Within r2SCAN with spin–orbit coupling, mobile electrons in triclinic CaGe<sub>2</sub>O<sub>5</sub> is found to have a thermoelectric power (TEP) at 900 K with doping of 1e+18 per cubic centimetre of -506 uV/K, a thermoelectric power (TEP) at 900 K with doping of 1e+19 per cubic centimetre of -311 uV/K and a thermoelectric power (TEP) at 900 K with doping of 1e+20 per cubic centimetre of -135 uV/K. Within r2SCAN+rVV10, Zn(HSeO3)2·2H2O in P21/c is found to have an elastic constant C<sub>11</sub> of 75.5 GPa, an elastic constant C<sub>12</sub> of 14.5 GPa, an elastic constant C<sub>13</sub> of 13.8 GPa, an elastic constant C<sub>22</sub> of 37.5 GPa, an elastic constant C<sub>23</sub> of 25.6 GPa and an elastic constant C<sub>33</sub> of 40.4 GPa. Within HSE06, Na2AcScTe4 in P2/m is found to have a computed E<sub>g</sub> of 1.81 eV. Na3CrPu3S8 in R-3m was studied in r2SCAN, where its Cr spin moment magnitude (with SOC) equals 2.88 μ_B, its Pu spin moment magnitude (with SOC) equals 4.33 μ_B and its total spin magnetic moment with spin-orbit coupling equals 16.56 μB per formula unit. La<sub>6</sub>Ag<sub>5</sub>Sn in No. 71 was studied in r2SCAN, where its computed E<sub>g</sub> equals 0.00 eV. Within PET-OMat-S (machine-learned potential), Cu<sub>2</sub>HgGeS<sub>2</sub>Te<sub>2</sub> in No. 42 is found to have a frequency of the lowest Γ-point optical mode (negative values denote imaginary frequencies) of 23.19 cm-1. Within r2SCAN, Ti4MnInGa2 in P4/mmm is found to have a maximum local magnetic moment of 3.61 μ_B, a spontaneous magnetization of 0.05 T, a modulus of the electron spin polarization P(E<sub>F</sub>) of 45 % and a min(E<sub>non</sub>-FM) − E<sub>FM</sub> of 20 meV per magnetic atom. Within PBEsol, Zr<sub>3</sub>In<sub>2</sub>Si in No. 123 (using the Zr<sub>3</sub>In<sub>2</sub>Al cell parameters) is found to have a computed E<sub>g</sub> of 0.00 eV. Y2Pt4AuGe3 in P-4m2 was studied in r2SCAN, where its mean Bader charge on yttrium atoms equals 1.86 e, its mean Bader charge on platinum atoms equals -1.02 e, its mean Bader charge on gold atoms equals -0.51 e and its mean Bader charge on germanium atoms equals 0.29 e. FeCo<sub>7</sub> in No. 225 was studied in r2SCAN, where its density equals 8.91 g/cc, its cohesive energy E<sub>c</sub> equals 4.71 eV/atom and its D(E<sub>F</sub>) equals 0.59 per eV per atom. BiSeCl in No. 186 was studied in mBEEF, where its computed E<sub>g</sub> equals 1.67 eV. Within WC, Zr<sub>2</sub>PdNi<sub>3</sub>Al<sub>2</sub> in No. 156 is found to have a computed E<sub>g</sub> of 0.00 eV. Y4Pd3Cu in Pmm2 was studied in r2SCAN, where its resistivity temperature coefficient α at room temperature equals 0.35 % per K, its electrical resistivity at 77 K equals 4.2 μΩ-cm, its 8 nm wire resistivity at room temperature along the best of three axes equals 25 μΩ-cm, its current-weighted electron mean free path at room temperature equals 7.2 nm, its Drude momentum relaxation time at room temperature equals 13 fs and its electron thermal conductivity k<sub>e</sub> at room temperature (WF law) equals 34 W/(m·K). Within r2SCAN+rVV10, the (021) surface of Zr<sub>2</sub>CuSi<sub>4</sub> in No. 63 is found to have a WF of 4.64 eV. Within SevenNet-0 (machine-learned potential), the (100) surface of CaPdPtGe<sub>2</sub> in No. 119 (slab thickness = 4.3 Å) is found to have a surface energy γ of 0.66 J m-2. Within PBEsol, Nb<sub>2</sub>Cu in No. 69 is found to have a frequency of the lowest Γ-point optical mode (negative values denote imaginary frequencies) of 115.8 cm-1.